First-principles data

[r2SCAN + spin-orbit coupling] Na2Bi(CO3)(PO4) (P21/m): valence spin splitting = 0.00 meV, valence spin splitting coefficient α = 0.00 eV Å, conduction spin splitting = 0.00 meV, conduction spin splitting coefficient α = 0.00 eV Å
[r²SCAN] MnTeS (F-43m): net magnetic moment = 0.0 μB/atom
[r²SCAN] monoclinic TiV6Mo3 (P21/m): resistivity times mean free path along worst axis = 13.7 ×10⁻¹⁶ Ω m²
[r²SCAN] MgGaSn2 (P4/mmm): formation energy = 0.1 eV/atom
[MS-PBEl] ReNiSn (F-43m), on the lattice of MnNiSn: density of states within about 0.2 eV of the Fermi level = 0.868 states/eV per atom, mean Fermi velocity = 3.010 10⁵ m/s, spin polarisation near the Fermi level = -33.01 %, largest spin moment on one atom = 1.758 μB
[r²SCAN] Sc2Ta (C2/m): absorption of a small sphere in water (400 to 700 nm) = 13 μm²/μm³, absorption of a small sphere in water (700 to 1350 nm) = 3.9 μm²/μm³
[PBEsol] Au5In (P4/mmm), Pb substituting for In, 1 in 4: substitution energy = 0.7 eV
[r2SCAN and r2SCAN+rVV10] monoclinic MgCdTe2 (Cm): refractive indices for light polarised (at θ = 55° from z and φ = 0° from x) = 2.450, refractive indices for light polarised (at θ = 35° from z and φ = 180° from x) = 2.454, refractive indices for light polarised (along b) = 2.468
[HSE06] tetragonal Rb2Mg2H4ClF (I4/mmm): theoretical band gap = 3.1 eV
[r2SCAN shifted to the HSE06 gap] trigonal Na4Ti5O12: onset of direct absorption at 1 per μm = 4.31 eV, theoretical onset above band gap = 0.10 eV, onset of direct absorption at 10 per μm = 4.57 eV, direct absorption at 589 nm = 0.00 per μm, efficiency of an ideal solar cell 0.5 μm thick by direct absorption = 0.0 %
[HSE06] P-4m2 AlGaAs2(100) [zincblende (110)]/P-4m2 AlInP2(100) [zincblende (110)] (remark: not checked against measurements): valence offset (film less substrate) = 0.40 eV, conduction offset (film less substrate) = -0.02 eV
[r2SCAN + spin-orbit coupling] monoclinic Ag3SnCl7 (Cm): valence spin splitting = 0.00 meV, conduction spin splitting = 0.00 meV
[HSE06] triclinic C16H14O10 (P-1): theoretical least direct gap = 3.62 eV, theoretical band gap with spin-orbit coupling = 3.34 eV
[r2SCAN+rVV10] Mg2Ga2SeS4 (P-3m1), (0001) surface, ending in S over Ga: outer atoms move out from slab middle (S) = 0.01 Å
[r2SCAN+U+rVV10] trigonal Cs2KNiBr6 (P-3m1): electrons per atom (filled shells, Cs 5p) = 6.0, band centre from the Fermi level (filled shells, Cs 5p) = -6.81 eV, electrons per atom (filled shells, K 3p) = 6.0, band centre from the Fermi level (filled shells, K 3p) = -12.13 eV, electrons per atom (filled shells, Ni 3d) = 8.3, band centre from the Fermi level (filled shells, Ni 3d) = -3.47 eV
[r²SCAN] Ca4Bi6O13 (Amm2): highest phonon frequency = 732 cm-1, highest longitudinal phonon frequency at gamma = 714 cm-1, mean phonon frequency = 266 cm-1, Debye temperature of the mean phonon frequency = 511 K, widest phonon gap = 35 cm-1, zero point energy = 49.5 meV/atom